First-principles data

Compound	Symmetry	Functional	Remark	Result
CsLiAlF5	Imma	r2SCAN+rVV10	-	net moment per formula unit 0.00 μB
MgCd2TeO6	R3	HSE06	-	magnetic moment per formula unit 0.00 μB
Co2 Rb1 Se2	I4/mmm, no. 139	HSE12s	other calculations of this phase find no net moment	net moment per formula unit 5.0 μB
In2S	P-3m1	r2SCAN+rVV10	-	magnetic moment per formula unit 0.00 μB
YPb3	Pm-3m	r²SCAN	-	net magnetic moment per formula unit 0.00 μB
Al1 Cr4 Cu1 S8	F-43m, no. 216	PW91	other calculations of this phase find no net moment	net moment 11.96 μB per formula unit
In1 Ni1 Pt2	Cmcm, no. 63	r²SCAN	-	total magnetic moment 0.00 μB/formula unit
Ge1 O16 Si7	Cmmm, no. 65	HSE06	-	magnetic moment 0.00 μB per formula unit
potassium disilicate	Fdd2, no. 43	r2SCAN+rVV10	-	magnetic moment per formula unit 0.00 μB
B12 Cs2 I12	R-3, no. 148	r²SCAN	-	total magnetic moment per formula unit 0.00 μB
B8 Sb1 Sc5 Sn1	P3m1, no. 156	r2SCAN+rVV10	-	total magnetic moment per formula unit 0.00 μB
Cs1 S1 Se2 V1	P-1, no. 2	r²SCAN	other calculations of this phase find no net moment	total magnetic moment per formula unit 1.0 μB
Ni2AuAg3	P4/mmm	HSE06	another spin order may be lower	net magnetic moment 2.16 μB/formula unit
Co1 Gd1 Ru1	Imma, no. 74	r²SCAN	-	magnetic moment 5.12 μB per formula unit
BaHf3TiV7O24	P1	HSE06	the magnetic order is undecided	net magnetic moment 5.00 μB per formula unit
Hg2 La1	P6/mmm, no. 191	r²SCAN	the magnetic order is undecided	magnetic moment per formula unit 0.22 μB
Cu2 P2 Pb1 Y1	P-3m1, no. 164	r²SCAN	-	total magnetic moment per formula unit 0.00 μB
In3 S6 Sc1	R3, no. 146	HSE06	-	net moment 0.00 μB/formula unit
Ag3 Cs1 Te2	C2/m, no. 12	r2SCAN+rVV10	-	net moment 0.00 μB per formula unit
Gd5 Ir1 La1 Se2	Amm2, no. 38	BEEF-vdW	another spin order may be lower	net moment per formula unit 36.70 μB
Au2 Ga1 Ti1	P4/mmm, no. 123	LDA	-	magnetic moment 0.27 μB/formula unit
LiOH·H2O	C2/m, no. 12	r²SCAN	-	magnetic moment 0.00 μB per formula unit
Al1 Ru4 Si3	Im-3m, no. 229	r²SCAN	-	total magnetic moment per formula unit 0.00 μB
Ge1 Ni1 Y1	Pnma, no. 62	PBE	-	magnetic moment 0.00 μB per formula unit